Simulation summary

crystal	symmetry	functional	result
Mg3Zr	P4/mmm	r²SCAN	unit cell volume 88.32 Å³; number of atoms in the cell 4
thallium antimonide Tl₇Sb₂	Im-3m	r²SCAN+rVV10	unit cell volume (Z = 6) 1604 Å³; volume per atom 29.70 Å³